First-principles data

PBE+D3(BJ) predicts that W2V2S7Te (P3m1) (remark: another spin order may be lower) has a total magnetic moment of 1.53 μB per formula unit.
r2SCAN predicts that monoclinic V$_{2}$MoO$_{6}$ (C2/m, No. 12) has a magnetic moment of 4.00 μB/formula unit.